PBEsol with the coupling to phonons predicts that Sc3Se2S2 (C2/m) has a γ of 6.92 mJ/(mol K²).